Simulation summary

According to r2SCAN, Ni₂PbY₅ in Cmcm, #63 has a volume of the unit cell (Z = 4) of 809.6 Å³.

According to r2SCAN, Cl₆LiLuTl₂ in Fm3̄m, #225 has a volume of the unit cell (Z = 4) of 1052 Å³.

According to PBEsol+D3(BJ), Se3S in Im-3m has a unit cell volume of 157.5 Å³ and a number of formula units Z of 2.

At the SevenNet-l3i5 (machine-learned potential) level, O₆SnSr₂Ti in I4/m, #87 shows a cell volume (20 atoms) of 259.8 Å³.

At the r2SCAN level, CoFe₄Hf in F4̄3m, #216 shows a unit-cell volume (Z = 4) of 316.8 Å³ and a volume per atom of 13.20 Å³.

According to N12, zinc-blende InN has a unit cell volume (Z = 4) of 123.3 Å³.

According to PBEsol, AuRuZr₄ in P4/mmm, #123 has a conventional cell volume of 116.9 Å³, a number of formula units Z of 1 and a volume per atom of 19.48 Å³.

According to revTPSS, cubic Laves phase HoIr₂ has a cell volume V of 417.1 Å³, a number of atoms in the cell of 24 and a volume per atom of 17.38 Å³.

At the r²SCAN+SOC level, BaF₅La in C2/c, #15 shows a cell volume (Z = 4) of 462.7 Å³.

According to r²SCAN+rVV10, tetragonal zircon BiVO4 in I41/amd has a volume of the unit cell of 340.8 Å³ and a number of formula units Z of 4.

At the MACE-MPA-0+D3(BJ) (machine-learned potential) level, Ag₂BiBr₂I₄Tl in P1, #1 shows a conventional cell volume of 369.6 Å³ and a number of formula units Z of 1.

According to BLYP, Ag₄La₅Sn in P4/mmm, #123 has a volume of the conventional unit cell of 299.0 Å³ and a number of atoms in the cell of 10.

According to SOGGA, La₂PtSe in R3̄m, #166 has a conventional cell volume (hexagonal axes, 12 atoms) of 324.0 Å³.

According to r2SCAN, As₂O₇Zr in P2₁/c, #14 has a unit cell volume (Z = 4) of 651.6 Å³.

According to PBEsol, AlInN₄Sc₂ in R3m, #160 has a volume of the unit cell (hexagonal axes) of 259.2 Å³, a number of formula units Z of 3 and a volume per atom of 10.80 Å³.

At the PBEsol level, Cs₂F₅Mn in P4/mmm, #123 (remark: not the ground state) shows a unit cell volume of 168.7 Å³, a number of formula units Z of 1 and a volume per atom of 21.09 Å³.

At the r²SCAN+rVV10 level, Br₁₂LiRhSc₆ in R3̄, #148 shows a conventional cell volume (hexagonal axes) of 1572 Å³ and a number of atoms in the cell of 60.

According to rev-vdW-DF2, Al₂InZr in I4̄m2, #119 has a unit cell volume (Z = 2) of 153.8 Å³ and a volume per atom of 19.22 Å³.

According to r2SCAN, rhombohedral BiFeO3 in R3c has a volume of the unit cell (hexagonal axes) of 373.4 Å³, a number of formula units Z of 6 and a volume per atom of 12.45 Å³.

At the PET-MAD-S 1.6 (machine-learned potential) level, ScAl2Si2 in P-3m1 shows a volume of the unit cell of 92.08 Å³ and a number of atoms in the cell of 5.

According to optB86b-vdW, NiSi₂Sr in R3̄m, #166 has a unit-cell volume (hexagonal axes) of 226.5 Å³ and a number of atoms in the cell of 12.

According to r2SCAN, PdPt₃SiSn₃Ti₄ in R3m, #160 has a volume of the conventional unit cell (hexagonal axes, 36 atoms) of 683.8 Å³ and a volume per atom of 18.99 Å³.

At the GFN1-xTB (tight binding) level, Ga4AlNP4 in R3m shows a unit cell volume (hexagonal axes, 30 atoms) of 614.2 Å³.

According to MACE-MPA-0 (machine-learned potential), Ca₂CoLa₄Ni₃ in Cm, #8 has a volume of the conventional unit cell of 529.6 Å³ and a number of formula units Z of 2.

According to r2SCAN, La₂Pd₅Zn₂ in P4/mmm, #123 has a unit cell volume (Z = 1) of 169.9 Å³.

According to r²SCAN+rVV10, zinc-blende AsIn has a cell volume of 225.0 Å³ and a number of formula units Z of 4.

At the r²SCAN0 level, Sc8OsSi7O28 in Cm shows a volume of the conventional unit cell (Z = 2) of 1018 Å³.

According to r²SCAN+rVV10, AgBi₂CsO₄ in C2/m, #12 has a conventional cell volume of 339.4 Å³, a number of formula units Z of 2 and a volume per atom of 21.21 Å³.

According to PBEsol, Cs3NaF4 in Pm-3m has a unit cell volume of 194.4 Å³, a number of formula units Z of 1 and a volume per atom of 24.29 Å³.

According to PBEsol, BCSc₂Ta in C2, #5 has a unit-cell volume of 300.2 Å³ and a number of formula units Z of 4.

According to r²SCAN+rVV10, Bi₂Te₃ in C2, #5 has a volume of the unit cell of 360.0 Å³ and a number of formula units Z of 2.

At the r2SCAN level, CeGa₂Pd₂ in P4/nmm, #129 shows a volume of the conventional unit cell (Z = 2) of 192.6 Å³ and a volume per atom of 19.26 Å³.